DFT results

r²SCAN+U gives NiTiMoO6 (P-421m) a volume of the conventional unit cell of 191.2 Å³, a number of atoms in the cell of 18 and a volume per atom of 10.62 Å³.
PET-MAD-S 1.6+D3(BJ) (machine-learned potential) predicts that orthorhombic AlIn2P2Sb (Imm2, No. 44) has a unit cell volume (Z = 2) of 316.0 Å³.
rVV10 predicts that monoclinic SnAs (C2/m, No. 12) has a conventional cell volume (Z = 12) of 703.7 Å³.
HISS gives C40 VSi2 a cell volume (9 atoms) of 109.2 Å³.